Computed values

r2SCAN meta-GGA gives SCOC (No. 139) (at a temperature of 600 K) an ω at 50% κ_ph accumulation (100 nm grains) of 85 1/cm and an ω at 90% κ_ph accumulation (100 nm grains) of 288 1/cm. r²SCAN+rVV10 predicts that Ba2BiFeS5 (Pnma) (at 300 K) has an ω at 50% κ_ph accumulation (100 nm grains) of 33 1/cm and an ω at 90% κ_ph accumulation (100 nm grains) of 89 1/cm. r2SCAN meta-GGA predicts that La2Mo3O12 (C2/c) (at 300 K) has an ω at 50% κ_ph accumulation (100 nm grains) of 51 1/cm and an ω at 90% κ_ph accumulation (100 nm grains) of 291 1/cm. r2SCAN meta-GGA gives Ca₈P₅Cl (No. 82) (at a temperature of 600 K) an ω at 50% κ_ph accumulation (100 nm grains) of 66 1/cm and an ω at 90% κ_ph accumulation (100 nm grains) of 231 1/cm. r2SCAN meta-GGA predicts that ZnScGaO₄ (No. 160) (at a temperature of 600 K) has an ω at 50% κ_ph accumulation (100 nm grains) of 107 1/cm and an ω at 90% κ_ph accumulation (100 nm grains) of 258 1/cm. r2SCAN meta-GGA gives CaBiRuO₆ (No. 163) (at a temperature of 600 K) an ω at 50% κ_ph accumulation (100 nm grains) of 64 1/cm and an ω at 90% κ_ph accumulation (100 nm grains) of 193 1/cm. r²SCAN+U predicts that VSiO₃ (No. 15) (at a temperature of 300 K) has an ω at 50% κ_ph accumulation (100 nm grains) of 125 1/cm and an ω at 90% κ_ph accumulation (100 nm grains) of 289 1/cm. r2SCAN meta-GGA predicts that SnGeO₄ (No. 109) (at a temperature of 600 K) has an ω at 50% κ_ph accumulation (100 nm grains) of 119 1/cm and an ω at 90% κ_ph accumulation (100 nm grains) of 318 1/cm. r2SCAN meta-GGA predicts that MgV₄S₈ (No. 216) (at a temperature of 300 K) has an ω at 50% κ_ph accumulation (100 nm grains) of 75 1/cm and an ω at 90% κ_ph accumulation (100 nm grains) of 127 1/cm. r2SCAN meta-GGA gives CaAl₂As₂ (No. 166) (at a temperature of 300 K) an ω at 50% κ_ph accumulation (100 nm grains) of 99 1/cm and an ω at 90% κ_ph accumulation (100 nm grains) of 156 1/cm. r2SCAN meta-GGA gives Sm2Be2GeO7 (P-421m) (at 300 K) an ω at 50% κ_ph accumulation (100 nm grains) of 72 1/cm and an ω at 90% κ_ph accumulation (100 nm grains) of 255 1/cm. r²SCAN+U gives MnZr₂TaO₈ (No. 12) (at a temperature of 600 K) an ω at 50% κ_ph accumulation (100 nm grains) of 96 1/cm and an ω at 90% κ_ph accumulation (100 nm grains) of 315 1/cm.